{"formula": "AlAs/AlAs₀.₈₁₂₅P₀.₁₈₇₅ interface, pseudomorphic on AlP₀.₆₈₇₅Sb₀.₃₁₂₅(001)", "xc": "HSE06 + SOC", "CBO (AlAs₀.₈₁₂₅P₀.₁₈₇₅ relative to AlAs) [eV]": -0.111, "VBO (AlAs relative to AlAs₀.₈₁₂₅P₀.₁₈₇₅) [eV]": 0.057, "calculated Eg(AlAs) [eV]": 1.966, "calculated Eg(AlAs₀.₈₁₂₅P₀.₁₈₇₅) [eV]": 1.912}
{"formula": "Ba₈PtSi₂O₁₄", "sg": "C2/m, monoclinic", "case": "holes", "xc": "r2SCAN + SOC", "remark": "The holes are so heavy that they may hop rather than move in bands, which the calculation assumes", "maximum S²σ/τ at room temperature [×10¹⁰ W/(m K² s)]": 0.53, "maximum S²σ/τ at 600 K [×10¹⁰ W/(m K² s)]": 0.28, "maximum S²σ/τ at 900 K [×10¹⁰ W/(m K² s)]": 0.23}